Calculated properties

crystal & symmetry & system & functional & remark & result \\
\hline
Ca2CuO3 & Immm & at 10 GPa & PBEsol+DMFT & doubtful: the run may have ended in a false, metastable or unconverged electronic or spin state & electronic heat capacity coefficient γ 5.382 mJ/(mol K²) \\
Ag2Zn & C2/m & - & r2SCAN meta-GGA & - & energy above hull 16 meV/atom; cohesive energy 2.43 eV/atom; states at Fermi level 0.27 per eV per atom; unenhanced Sommerfeld coefficient 1.89 mJ/(mol K²); density 9.64 g/cm³ \\
triclinic CuAs$_2$F$_{12}$ & P-1, #2 & - & r2SCAN+rVV10 & - & isochoric heat capacity (50 K) 58 J/(mol K); isochoric heat capacity (100 K) 130 J/(mol K); isochoric heat capacity (200 K) 234 J/(mol K); isochoric heat capacity (298 K) 288 J/(mol K); isochoric heat capacity (600 K) 346 J/(mol K); isochoric heat capacity (1000 K) 363 J/(mol K) \\
hexagonal Ni$_2$HfYP$_2$ & P6$_3$/mmc, #194 & - & r2SCAN meta-GGA & - & energy above hull 5 meV/atom; cohesive energy 5.67 eV/atom; states at Fermi level 0.40 per eV per atom; unenhanced Sommerfeld coefficient 5.58 mJ/(mol K²); density 7.93 g/cm³; formation energy with spin-orbit coupling -1.241 eV/atom \\